DFT results

| Formula | Symmetry | Functional | Result |
|---|---|---|---|
| Cd5ZnS4Se2 | Pmm2 | WC | cell volume V 301.0 Å³; number of atoms in the cell 12 |
| TiVCl4 | P2/m | r2SCAN+U+rVV10 | volume of the conventional unit cell 133.4 Å³; number of atoms in the cell 6 |
| Ga₃Sn₂Y₃Zn | P6̄2m | r²SCAN | unit cell volume (9 atoms) 199.9 Å³ |
| Sr2HfZrO6 | I4/m | r²SCAN | volume of the conventional unit cell (20 atoms) 275.9 Å³ |